DFT results

According to r2SCAN+rVV10, ordered Ga0.75Al0.25N (Pm) has a lattice contribution to the thermal conductivity at room temperature, maximized over direction (Boltzmann equation, r2SCAN functional) of 170.90 W/m·K.

At the DFT (PBEsol) level, ordered FeCo2Si1.5Ge0.5 (Pmm2) shows a volume per atom of 12 Å3/atom.

At the r2SCAN meta-GGA level, BaPdZnIn (R3m) shows a formation energy per atom of -0.5 eV/atom.

According to r2SCAN meta-GGA, Mg3SeS2 (Immm) (at 600 K) has a lattice thermal conductivity of 3.0 W/m·K, a kL (no isotope scattering) of 3.0 W/m·K, a lattice thermal conductivity including grain-boundary scattering (100 nm grains) of 2.1 W/m·K, a thermal diffusivity of the lattice of 1.4 mm²/s, an isochoric heat capacity per unit volume of 2.18 MJ/(m³ K) and a heat-capacity-weighted anharmonic phonon linewidth as a percentage of frequency of 5.9.

According to r2SCAN+rVV10 with HSE06 band edges, As on the In site (AsIn) in ordered In0.875Al0.125As (F-43m) (at (0, 0, 0) on Wyckoff site 4a, growth optimized to form this defect) (remark: further charges may be stable) has an E_form (EF at midgap) of 1.00 eV.

According to r2SCAN meta-GGA, Ag2MgF8 (P2_1/c) has an electron DOS effective mass of 5.5 m_e, an effective density of states for electrons at room temperature of 3.2e+20 cm⁻³, an energy separation to the next conduction band of 0.00 eV, a hole mass of 3.7 m_e, a hole DOS effective mass of 14 m_e and a NV (300 K) of 1.3e+21 cm⁻³.

According to r2SCAN meta-GGA, Y4RhGa (C2/c) has an elastic constant C44 of 28.1 GPa, an elastic constant C55 of 22.3 GPa, an elastic constant C66 of 7.0 GPa, an elastic constant C15 of 10.9 GPa, an elastic constant C25 of 4.6 GPa and an elastic constant C35 of -5.8 GPa.

According to r2SCAN meta-GGA, NaFeVSe3 (P2_1/m) has a net magnetization of 0.3 Bohr magnetons per atom.

At the r2SCAN meta-GGA level, CuNbO3 (R-3c) shows a Nb quadrupolar coupling constant CQ (absolute value) of 24.1 MHz, a maximum niobium nuclear quadrupole resonance (NQR) frequency of 4.02 MHz, an EFG Vzz (O) of -2.59 ×10²¹ V/m², an EFG asymmetry parameter η at the O site of 0.88, an O quadrupolar coupling constant CQ (absolute value) of 1.60 MHz and a maximum oxygen nuclear quadrupole resonance (NQR) frequency of 0.432 MHz.

At the r2SCAN meta-GGA level, Pt3InO6 (Cmmm) shows a total DOS at the Fermi energy calculated with SOC of 0.29 per eV per atom.

According to r2SCAN meta-GGA, Mg6Ag10Ga (P-31m) has an ε′(633 nm) of -16 and an ε″(633 nm) of 12.

At the r2SCAN meta-GGA level, Te2SO4F6 (P2_12_12_1) shows a maximum Pockels coefficient r_max of 2.36 pm/V, a largest EO figure of merit n³r of 10.8 pm/V and a largest n³r divided by the dielectric constant along the field of 1.87 pm/V.

According to r2SCAN meta-GGA, YMgRhCu (F-43m) has an interband part of Im ε(ω) at a photon energy of 0.5 eV of 108, an interband part of Im ε(ω) at a photon energy of 0.75 eV of 42, an interband part of Im ε(ω) at a photon energy of 1 eV of 21, an interband part of Im ε(ω) at a photon energy of 1.25 eV of 12, an interband part of Im ε(ω) at a photon energy of 1.5 eV of 9.4 and an interband part of Im ε(ω) at a photon energy of 2 eV of 8.8.

According to HISS, TaWSi2C4 (P3m1) has a computed band-gap energy of 0.0 eV.

According to r2SCAN meta-GGA, CaSc2Au4Al (R-3m) (remark: metallic, and in good metals electrons carry most of the heat) has a ratio of bulk modulus to shear modulus of 2.43, a speed of sound (longitudinal) of 3.35 km/s, a vt of 1.73 km/s, a mean sound speed of 1.93 km/s, a θ_Debye of 213 K and a minimal lattice thermal conductivity (k_min) of 0.52 W/m·K.

According to PET-OMAD-S (machine-learned potential), NbMo5N3 (P3m1) has an elastic stiffness constant C44 of 125.0 GPa, a Poisson's ratio (Voigt–Reuss–Hill average) of 0.323, a longitudinal wave velocity of the polycrystalline aggregate of 6.869 km/s, a transverse elastic wave velocity in the polycrystal of 3.515 km/s and a θD from elastic constants of 513.4 K.

According to r2SCAN meta-GGA, La4NiAg3 (P4/mmm) has a volume per atom of 26 Å3/atom.

At the r2SCANh level, Cu2InAlS4 (I-4) shows a volume per atom of 20 Å3/atom.

At the r2SCAN meta-GGA level, YRuRh (Imma) shows a volume per atom of 18 Å3/atom.

At the r2SCAN meta-GGA level, Cu5Au6Sb (P2/m) shows a CIELAB lightness L* of 85, a CIE a* of 1, a CIE 1976 b* coordinate of 9 and a CIELAB chroma C* of 9.

At the r2SCAN meta-GGA level, La2NSeF (P2_1/m) shows a bulk modulus B of 66 GPa.

As measured, Fe3C (Pnma) has a band gap of 0 eV (a metal, no gap). At the DFT-LDA level, ε-iron carbide shows a computed band-gap energy of 0.0 eV.

At the full matrix elements in PBEsol, on HSE06's bands level, ZnBeO2 (Pna21) (carriers: electrons) shows an electron mobility calculated with full electron–phonon matrix elements of 180 cm² V⁻¹ s⁻¹.

According to r2SCAN meta-GGA, SrIrGa (P-6m2) has a N_4d(EF) of Sr in states/(eV·Sr atom) of 0.22, a N_5d(EF) of Ir in states/(eV·Ir atom) of 0.39, a N_4s(EF) of Ga in states/(eV·Ga atom) of 0.049 and a N_4p(EF) of Ga in states/(eV·Ga atom) of 0.36.